Computed values

| crystal | space group | theory | dense-line contrast of the mask [%] | mask-induced best-focus difference between two pitches [nm] |
|---|---|---|---|---|
| Bi6La5Sr | C2/m | Meep, on r2SCAN+rVV10 | 92.7 | 11.3 |
| rutile-type ruthenium oxide | - | Meep, on r2SCAN | 99.8 | 8.0 |